{"compound": "Pt in place of Ni at the interface of NiSi(101) on Si(111)", "system": "1.95×10¹⁴ per cm²", "method": "r²SCAN", "remark": "an idealized interface; this method failed its lab check", "energy relative to the main interface site (in place of Si, in the interior of Si) [eV]": 1.88, "energy relative to the main interface site (in place of Ni, in the second atomic layer of NiSi) [eV]": 0.00, "energy relative to the main interface site (in place of Ni, in the interior of NiSi) [eV]": 0.28}
{"compound": "Zn in place of Ga at the interface of ZrB2(0001) on GaN(0001)", "system": "2.85×10¹⁴ per cm²", "method": "HSE06", "remark": "a lone dopant may differ; an idealized interface; the same calculation in r2SCAN failed its lab check on Si and Ge", "energy relative to the main interface site (in place of Ga, in the interior of GaN) [eV]": 1.29, "energy relative to the main interface site (in place of Ga, in the third atomic layer of GaN) [eV]": 0.22, "energy relative to the main interface site (in place of Ga, in the first atomic layer of GaN) [eV]": 0.00}